Computed values

At the HSE06 hybrid DFT level, a Li substitutional on Zn in Cd1 Ge2 P4 Zn1 in I-4, tetragonal shows a (0/−) defect level above the top of the valence band of 0.03 eV and a (0/−) defect level below the bottom of the conduction band of 1.82 eV.
At the HSE06 hybrid DFT level, F on O's site next to interstitial H in β-Ga2O3 in C2/m shows a (2+/0) defect level above the top of the valence band of 3.84 eV and a (2+/0) defect level below the bottom of the conduction band of 0.34 eV.
According to HSE06 hybrid DFT, Ni on Te's site in amorphous TeO2 (mean over sites) (remark: this method failed its lab check; a learned potential made the glass; the carrier often lies away from the defect) has a (+/0) defect level above the top of the valence band of 0.68 eV, a (+/0) defect level below the bottom of the conduction band of 3.25 eV, a (0/−) defect level above the top of the valence band of 2.33 eV, a (0/−) defect level below the bottom of the conduction band of 1.60 eV, a (2−/3−) defect level above the top of the valence band of 3.24 eV and a (2−/3−) defect level below the bottom of the conduction band of 0.68 eV.
According to HSE06 hybrid DFT, N on O's site in Ca2HfZrO6 in P21/c (site 4e at 0.14 0.2 0.44) (remark: further charges may be stable) has a (3+/2+) defect level above the top of the valence band of 1.30 eV, a (3+/2+) defect level below the bottom of the conduction band of 4.55 eV, a (2+/0) defect level above the top of the valence band of 2.00 eV, a (2+/0) defect level below the bottom of the conduction band of 3.85 eV, a (0/−) defect level above the top of the valence band of 2.25 eV and a (0/−) defect level below the bottom of the conduction band of 3.61 eV.
According to HSE06 hybrid DFT, antisite P on the Al sublattice in ordered In0.5Al0.5P in P-4m2, tetragonal has a (2+/+) defect level above the top of the valence band of 1.10 eV, a (2+/+) defect level below the bottom of the conduction band of 1.17 eV, a (+/0) defect level above the top of the valence band of 1.30 eV, a (+/0) defect level below the bottom of the conduction band of 0.97 eV, a (0/−) defect level above the top of the valence band of 1.88 eV and a (0/−) defect level below the bottom of the conduction band of 0.40 eV.
At the DD-RSH-CAM level, the H interstitial in Bi1 S2 Tl1 in R-3m, rhombohedral shows a (+/0) defect level above the top of the valence band of 0.68 eV and a (+/0) defect level below the bottom of the conduction band of 0.00 eV.
At the r2SCAN with HSE06 band edges level, a La substitutional on Hg in Cu2 Hg1 S1 Se3 Sn1 in Cm, monoclinic shows a (+/0) defect level above the top of the valence band of 0.40 eV and a (+/0) defect level below the bottom of the conduction band of 0.01 eV.
According to DD-RSH-CAM, Mg on Lu's site in Lu2Ge2O7 in P-1 (site 2i at 0.23 0.45 0.24) (remark: further charges may be stable) has a (0/−) defect level above the top of the valence band of 2.27 eV and a (0/−) defect level below the bottom of the conduction band of 4.64 eV.
At the r2SCAN with HSE06 band edges level, an O substitutional on N in Al1 Li3 N2 in Ia-3, cubic (site at 0 0 0, multiplicity 8, Wyckoff letter a) (remark: further charges may be stable) shows a (+/0) defect level above the top of the valence band of 4.08 eV and a (+/0) defect level below the bottom of the conduction band of 0.07 eV.
According to r2SCAN with HSE06 band edges, Bi vacancy in BiMgVO5 in P21/c (remark: further charges may be stable) has a (2−/3−) defect level above the top of the valence band of 1.88 eV and a (2−/3−) defect level below the bottom of the conduction band of 2.52 eV.
According to r2SCAN with HSE06 band edges, a vacancy on the Zn sublattice in As2 Ca1 Zn2 in P-3m1, trigonal has a (0/−) defect level above the top of the valence band of 0.01 eV, a (0/−) defect level below the bottom of the conduction band of 1.27 eV, a (−/2−) defect level above the top of the valence band of 0.06 eV and a (−/2−) defect level below the bottom of the conduction band of 1.22 eV.
According to r2SCAN+rVV10 with HSE06 band edges, a Mn substitutional on Bi in Ac1 Bi3 S6 in P21/m, monoclinic (on the 2e position, fractional coordinates 0.34, 0.25, 0.9) (remark: further charges may be stable) has a (3+/+) defect level above the top of the valence band of 0.17 eV, a (3+/+) defect level below the bottom of the conduction band of 1.87 eV, a (+/0) defect level above the top of the valence band of 0.46 eV, a (+/0) defect level below the bottom of the conduction band of 1.58 eV, a (0/−) defect level above the top of the valence band of 0.81 eV and a (0/−) defect level below the bottom of the conduction band of 1.23 eV.